Calculated properties

Task: estimate the HSE06 hybrid DFT result for beta-Fe2O5P.
Answer: unit-cell volume 358.1 Å³, number of formula units Z 4 and volume per atom 11.19 Å³

Task: estimate the r2SCAN meta-GGA result for Sc3TmO6 in R3.
Answer: unit-cell volume (hexagonal axes) 1489 Å³, number of formula units Z 12 and volume per atom 12.41 Å³

Q: What does DFT (PBE) give for delta′-NbN in P63/mmc?
A: The unit cell volume (4 atoms) is 42.92 Å³.

Q: What does DFT (PBEsol) give for ordered Si0.5Sn0.5 in P-3m1?
A: The unit cell volume is 214.6 Å³ and the number of atoms in the cell is 8.

Q: What does MACE-MPA-0 (machine-learned potential) give for Zr2InSi in P63/mmc?
A: The conventional cell volume (Z = 2) is 179.5 Å³.

Task: estimate the r2SCAN meta-GGA result for α-selenious anhydride.
Answer: unit cell volume (Z = 8) 364.1 Å³

Task: estimate the DFT (PBEsol) result for YCuGa2Al4 in P4/mmm.
Answer: unit cell volume 139.8 Å³ and number of formula units Z 1

Task: estimate the DFT (PBEsol) result for ordered PbSe0.75Te0.25 in Cmmm.
Answer: cell volume V 474.5 Å³ and number of atoms in the cell 16

Q: What does HSE06 hybrid DFT give for TaPd2Pt in P4/mmm?
A: The unit cell volume (4 atoms) is 61.29 Å³.

Q: What does DFT-LDA give for hexagonal germanium(IV) oxide?
A: The unit cell volume is 115.0 Å³ and the number of atoms in the cell is 9.

Task: estimate the MACE-MPA-0 (machine-learned potential) result for TlPdF3 in Pm-3m.
Answer: unit cell volume 82.06 Å³, number of formula units Z 1 and volume per atom 16.41 Å³

Q: What does DFT (PBEsol) give for YO2 in Immm?
A: The cell volume is 159.0 Å³ and the number of atoms in the cell is 12.

Q: What does PW91 give for hexagonal close-packed lutecium?
A: The unit cell volume is 57.65 Å³ and the number of atoms in the cell is 2.

Task: estimate the DFT (PBEsol) result for CdCoSc3 in P63/mmc.
Answer: volume of the conventional unit cell (10 atoms) 203.0 Å³

Task: estimate the MACE-MPA-0 (machine-learned potential) result for CuLa2LiO2Te2 in P-4m2.
Answer: unit cell volume 167.1 Å³, number of atoms in the cell 8 and volume per atom 20.89 Å³

Task: estimate the r2SCAN meta-GGA result for Zn2O4Se in P213.
Answer: unit cell volume 733.0 Å³ and number of formula units Z 8

Q: What does r²SCAN+rVV10 give for AuSrSb in P63/mmc?
A: The unit cell volume is 166.1 Å³ and the number of formula units Z is 2.

Task: estimate the r²SCAN+U+rVV10 result for CuMoO4 (cupric molybdate) in C2/m.
Answer: cell volume V 302.4 Å³ and number of atoms in the cell 24

Task: estimate the HSE06 hybrid DFT result for MgLaScPt2 in F222.
Answer: cell volume (Z = 4) 439.6 Å³

Task: estimate the SevenNet-l3i5+D3(BJ) (machine-learned potential) result for K2BaSnO4 in C2/m.
Answer: cell volume (Z = 2) 277.6 Å³

Task: estimate the r2SCAN meta-GGA result for In5Mg3Ba2 in Ibam.
Answer: unit cell volume (40 atoms) 1187 Å³ and volume per atom 29.68 Å³

Q: What does r2SCAN meta-GGA give for ZnCo2Si in P4/mmm?
A: The unit cell volume is 43.60 Å³ and the number of formula units Z is 1.

Q: What does GFN1-xTB (tight binding) give for ZrS2 (zirconium disulphide) in P21/c?
A: The cell volume is 253.1 Å³, the number of formula units Z is 4 and the volume per atom is 21.09 Å³.

Q: What does optB88-vdW give for In4AuCo in P4/mmm?
A: The unit cell volume (6 atoms) is 132.7 Å³.

Task: estimate the DFT-LDA result for Cd2STe in Cm (remark: doubtful: it relaxed to a cell whose proportions differ from the given one's by over 8%).
Answer: unit cell volume 183.8 Å³ and number of formula units Z 2

Q: What does HSE06 hybrid DFT give for IrRuLaAs2 in I-4m2?
A: The volume of the unit cell (Z = 2) is 191.0 Å³.

Q: What does HSE06+D3 give for In3CuAs2Te2 in P-4m2?
A: The unit cell volume is 225.1 Å³ and the number of formula units Z is 1.

Q: What does SevenNet-l3i5 (machine-learned potential) give for Ta2ScLaO8 in C222?
A: The cell volume is 365.4 Å³ and the number of formula units Z is 2.

Q: What does r²SCAN+rVV10 give for Li7N2Br in R-3m?
A: The conventional cell volume (hexagonal axes, Z = 3) is 371.4 Å³ and the volume per atom is 12.38 Å³.

Task: estimate the HSE06+D3 result for C18H4F4N4O4 in P-1.
Answer: unit cell volume (34 atoms) 383.5 Å³ and volume per atom 11.28 Å³

Task: estimate the r2SCAN meta-GGA result for NiLaAs in P63/mmc.
Answer: volume of the conventional unit cell (6 atoms) 123.2 Å³ and volume per atom 20.54 Å³

Task: estimate the DFT (PBE) result for body-centered cubic columbium.
Answer: volume of the conventional unit cell 36.12 Å³ and number of atoms in the cell 2